Computed values

rev-vdW-DF2 predicts that PtZrSe3Te (space group P3m1) has a cell volume (Z = 1) of 148.3 Å³ and a volume per atom of 24.72 Å³.
r2SCAN0 predicts that Ba₂O₉Si₂Y₂ (space group P2₁/c) has a cell volume of 911.4 Å³ and a number of formula units Z of 4.
DFT-PBEsol predicts that Cs2CdSe2O6 (space group R-3m) has a cell volume (hexagonal axes, 33 atoms) of 608.4 Å³.
r2SCAN+rVV10 predicts that Se₂Te₂TiZr (space group P3m1) has a cell volume of 159.3 Å³ and a number of formula units Z of 1.
DFT-PBEsol gives CdF₆LuRb (space group P3̄) a cell volume of 256.9 Å³ and a number of atoms in the cell of 18.
r2SCAN+rVV10 gives hafnium tungstate (space group Cmmm) a cell volume of 317.5 Å³ and a number of formula units Z of 2.
DFT-r2SCAN predicts that NbAlB4 (space group Immm) has a cell volume of 107.0 Å³ and a number of atoms in the cell of 12.
DFT-r2SCAN predicts that MgCu2SnTe3Se (space group Cm) has a cell volume (Z = 2) of 454.4 Å³ and a volume per atom of 28.40 Å³.
DFT-HSE06 predicts that hexagonal cesium tetrafluoroaluminate has a cell volume of 296.3 Å³ and a number of formula units Z of 3.
r2SCANh predicts that Ca11HfC24 (space group C2/m) has a cell volume of 2249 Å³ and a number of formula units Z of 4.
Hartree-Fock gives CdMg₄Se₆Zn (space group C2/m) a cell volume (24 atoms) of 532.8 Å³.
PET-OMat-S (machine-learned potential) predicts that AsBa₃Br₂Cl (space group P4/mmm) has a cell volume of 289.3 Å³, a number of formula units Z of 1 and a volume per atom of 41.32 Å³.